Q: What does r2SCAN meta-GGA give for In4TeS (Amm2)?
A: The cell volume V is 338.0 Å³ and the number of formula units Z is 2.

Task: estimate the r²SCAN+D4 result for CdGa2Ge2Te2Br2 (P-3m1, no. 164).
Answer: unit cell volume 256.5 Å³ and number of formula units Z 1

Task: estimate the DFT (PBEsol) result for TaNbMoRh (P4mm, no. 99).
Answer: unit cell volume (4 atoms) 63.93 Å³ and volume per atom 15.98 Å³

Task: estimate the MEAM (force field) result for CuZr (Pm-3m).
Answer: cell volume (Z = 1) 34.60 Å³